{"formula": "(0001)-oriented tricopper silicide surface", "sg": "P6_3/mmc", "xc": "r²SCAN", "remark": "on (0001), C next to Cu, O to Cu and Si", "r2SCAN final-state (FS) energy of CO2 split into neighbouring adsorbates [eV]": -0.06}